First-principles data

When SnGe<sub>3</sub>O<sub>8</sub> in Cmmm, #65 is calculated with rigid-ion Morse (force field), the unit-cell volume is 240.2 Å³ and the number of formula units Z is 2.
When V<sub>5</sub>S<sub>2</sub> in I4/mmm, #139 is calculated with HSE06+D3(BJ), the conventional cell volume (14 atoms) is 176.4 Å³.
When tetragonal lanthanum oxide chloride is calculated with BEEF-vdW, the unit cell volume is 121.1 Å³ and the number of formula units Z is 2.
When Y<sub>3</sub>BiO<sub>6</sub> in R-3, #148 is calculated with r²SCANh, the cell volume (hexagonal axes) is 928.2 Å³, the number of atoms in the cell is 60 and the volume per atom is 15.47 Å³.
We ran WC on MgGa2Ge in P4/mmm and found that its volume of the conventional unit cell is 73.97 Å³ and its number of formula units Z is 1.
When ScSbO<sub>4</sub> in P2/c, #13 is calculated with DFT (PBEsol), the volume of the conventional unit cell is 139.7 Å³ and the number of atoms in the cell is 12.
We ran DFT (PBEsol) on AlPd6Te in P4/mmm and found that its cell volume V is 121.8 Å³ and its number of formula units Z is 1.
When La<sub>3</sub>Mn<sub>2</sub>N<sub>3</sub>P<sub>2</sub> in I4/mmm, #139 is calculated with HISS, the cell volume V is 311.7 Å³ and the number of atoms in the cell is 20.
When Mn<sub>2</sub>Pd<sub>7</sub>Sn<sub>3</sub> in I4/mmm, #139 is calculated with r2SCAN meta-GGA, the cell volume (24 atoms) is 390.5 Å³.
When V<sub>8</sub>Rh in I4/mmm, #139 is calculated with r2SCAN meta-GGA, the unit cell volume is 237.6 Å³ and the number of atoms in the cell is 18.
When HfMn<sub>4</sub>Zn in F-43m, #216 is calculated with vdW-DF2, the unit cell volume (Z = 4) is 331.0 Å³.
We ran r²SCAN+rVV10 on cubic BaNbO<sub>3</sub> and found that its volume of the unit cell is 68.35 Å³, its number of atoms in the cell is 5 and its volume per atom is 13.67 Å³.